Calculated properties

We ran rev-vdW-DF2 on Ti3AlC2 (P63/mmc) and found that its volume is 13 Å^3/atom.
We ran r2SCAN+D3(BJ) on NbS2 (P6_3/mmc, hexagonal) (uniaxial strain ε = -2% along [11-20]) and found that its volume is 19 Å^3/atom.
We ran DFT (LDA) on GeTiZn2 (P4/mmm, tetragonal) and found that its volume is 14 Å^3/atom.
We ran EAM (force field) on FeNi2 (P2/m, monoclinic) and found that its volume is 10 Å^3/atom.
When FeHfSc2 (Pnma, orthorhombic) is calculated with DFT-r2SCAN, the volume is 20 Å^3/atom.
We ran r2SCAN+U on CuMn2P2N5 (Cmc21) and found that its volume is 11 Å^3/atom.
We ran DFT-r2SCAN on a random solid solution of MnAl0.5Ga0.5 (P4/mmm, tetragonal) and found that its volume is 14 Å^3/atom.
We ran r2SCAN+rVV10 on AlMgSe4Y (Imma, orthorhombic) and found that its volume is 25 Å^3/atom.